r²SCAN+U, Reuss's bound at 300 K run on V3CaO8 [P-1, triclinic] finished: r2SCAN+U Reuss bulk modulus BR at 300 K = 71.9 GPa